Computed values

Crystal, Symmetry, Functional, Remark, Net moment per formula unit [μB]
monoclinic Zr2IBrCl2, Pm, r²SCAN+rVV10, -, 0.00
triclinic V2Se3, P-1, HSEsol, not the ground state, 4.0
orthorhombic Tl2Mn3Se4, Fmmm, DFT-r2SCAN, not the ground state, 9.50
V2W3O14, Pmmn, r²SCAN+U, -, 0.00
tetragonal Ni5PtCo2, I4/mmm, DFT-r2SCAN, another spin order may be lower, 8.08
bismuthinite (Bi2S3), Pnma, r²SCAN+rVV10, -, 0.00
hexagonal LaPdTl, P-62m, DFT-r2SCAN, -, 0.00
rhombohedral K4IO6, R-3c, DFT-r2SCAN, -, 1.00
trigonal YCuTe2, P3m1, r²SCAN+rVV10, -, 0.00
cubic RbSrBiO3, P213, DFT-r2SCAN, -, 0.00
tetragonal La4Au2Bi, I-42d, r²SCAN+rVV10, -, 0.00
tetragonal Mn5Pd15B, P4mm, DFT-PBE, another spin order may be lower, 5.00